Within r2SCAN meta-GGA, Nb2TeO8 (C2/m) is found to have an E above hull of 65 meV per atom, an energy of cohesion of 5.55 eV/atom, a calculated density of 4.70 g/cc and a formation energy with SOC of -2.105 eV/atom. Tl3Mg2Br7 (Cmmm) was studied in r2SCAN+rVV10, where its E above hull equals 60 meV per atom, its energy of cohesion equals 3.04 eV/atom, its calculated density equals 5.71 g/cc and its formation energy with SOC equals -1.236 eV/atom. Within r2SCAN+U, Ti$_5$La$_4$Si$_4$O$_{22}$ (C2/m) is found to have an E above hull of 0.0 meV per atom and a calculated density of 4.89 g/cc. Within r2SCAN meta-GGA, KPuO$_5$C (P6$_3$/mmc) is found to have an E above hull of 0.0 meV per atom, an energy of cohesion of 5.69 eV/atom, a calculated density of 5.58 g/cc and a formation energy with SOC of -2.467 eV/atom. VTlCs$_2$I$_6$ (C2/m) was studied in r2SCAN+U+rVV10, where its E above hull equals 38 meV per atom, its calculated density equals 4.89 g/cc and its formation energy with SOC equals -1.057 eV/atom. Within r2SCAN+U, Na2PbNpBr8 (P2/m) is found to have an E above hull of 29 meV per atom and a calculated density of 4.51 g/cc. VRb$_3$S$_4$ (Pnma) was studied in r2SCAN+rVV10, where its E above hull equals 0.0 meV per atom, its energy of cohesion equals 3.87 eV/atom and its calculated density equals 3.04 g/cc. RbCs$_2$Ge$_2$Cl$_7$ (C2/m) was studied in r2SCAN+rVV10, where its E above hull equals 26 meV per atom, its energy of cohesion equals 3.33 eV/atom and its calculated density equals 3.25 g/cc. aluminum sulfide (Al$_2$S$_3$) (Cmc2$_1$) was studied in r2SCAN+rVV10, where its E above hull equals 15 meV per atom, its energy of cohesion equals 4.59 eV/atom and its calculated density equals 2.55 g/cc. In the lab, Al2S3 (P61) shows a cohesive energy of 4.59 eV per atom (heats of formation). In the lab, Al2S3 (wurtzite, P63mc) shows a density of 2.55 g/cm³. Cs2TaNiS4 (Fddd) was studied in r2SCAN+rVV10, where its E above hull equals 9 meV per atom, its energy of cohesion equals 4.67 eV/atom, its calculated density equals 4.45 g/cc and its formation energy with SOC equals -1.277 eV/atom. VNa$_4$S$_4$ (I$\bar{4}$2m) was studied in r2SCAN+rVV10, where its E above hull equals 88 meV per atom, its energy of cohesion equals 3.60 eV/atom and its calculated density equals 1.95 g/cc. PaMg$_2$K$_3$O$_6$ (C2/m) was studied in r2SCAN meta-GGA, where its E above hull equals 86 meV per atom, its energy of cohesion equals 5.15 eV/atom, its calculated density equals 4.80 g/cc and its formation energy with SOC equals -2.709 eV/atom. Within r2SCAN meta-GGA, UY$_2$Sr$_3$N$_6$ (C2/m) is found to have an E above hull of 0.0 meV per atom, an energy of cohesion of 5.51 eV/atom, a calculated density of 6.53 g/cc and a formation energy with SOC of -1.541 eV/atom. TiMn$_3$MgO$_8$ (P1) was studied in r2SCAN+U, where its E above hull equals 94 meV per atom and its calculated density equals 4.12 g/cc. Within r2SCAN meta-GGA, VNbMgO$_6$ (P4$_2$nm) is found to have an E above hull of 101 meV per atom, an energy of cohesion of 6.05 eV/atom and a calculated density of 4.58 g/cc. Within r2SCAN+U, CrRbCs$_2$O$_4$ (C2) is found to have an E above hull of 38 meV per atom and a calculated density of 4.23 g/cc.